Computed values

orthorhombic ordered Ga0.2Al0.8Sb [Imm2] was studied in r²SCAN, where its unit cell volume (20 atoms) equals 586.8 Å³ and its volume per atom equals 29.34 Å³.
Within MACE-MPA-0 (machine-learned potential), orthorhombic HfZr3O8 [Immm] is found to have a unit cell volume of 316.4 Å³ and a number of formula units Z of 2.
CdHfN2 [I41/amd] was studied in PET-OMat-S (machine-learned potential), where its unit cell volume (Z = 4) equals 206.6 Å³.
K2LuTlI6 [R3] was studied in r²SCAN, where its unit cell volume (hexagonal axes) equals 1401 Å³ and its number of formula units Z equals 3.
Within r²SCAN, monoclinic Ge(TeO3)2 [P21/c] is found to have a unit cell volume (Z = 2) of 276.1 Å³.
Within PET-OMAD-S (machine-learned potential), hexagonal TaMoCN [P-6m2] is found to have a unit cell volume of 48.40 Å³ and a number of formula units Z of 1.
Within r2SCAN+rVV10, trigonal Cr2NbN2 [P-3] is found to have a unit cell volume of 169.7 Å³ and a number of formula units Z of 3.
Within r2SCAN+rVV10, Tl2Pb2S3 [C2/m] is found to have a unit cell volume of 389.3 Å³ and a number of atoms in the cell of 14.
Within AM05, orthorhombic Pb3Ge2Sn [Imm2] is found to have a unit cell volume (12 atoms) of 409.1 Å³.
Within r²SCAN, CoOsNbO6 [P42nm] is found to have a unit cell volume (Z = 2) of 198.0 Å³.
Within PBE, tetragonal LaRhSi [P4/nmm] is found to have a unit cell volume (6 atoms) of 128.7 Å³.
Within PET-OMat-S (machine-learned potential), D019 WIr3 [P63/mmc] is found to have a unit cell volume of 117.6 Å³ and a number of atoms in the cell of 8.
Within r²SCAN, AgCrHfS4 [P2/m] is found to have a unit cell volume (Z = 1) of 142.8 Å³.
orthorhombic LaAuOS [Cmme] was studied in r²SCAN, where its unit cell volume equals 311.8 Å³ and its number of formula units Z equals 4.
Within r²SCAN, tetragonal Mg5Rh2Pd [I4/mmm] is found to have a unit cell volume of 255.8 Å³, a number of atoms in the cell of 16 and a volume per atom of 15.99 Å³.
tetragonal Hf3ON3 [P4/mmm] was studied in r²SCAN, where its unit cell volume equals 86.03 Å³ and its number of formula units Z equals 1.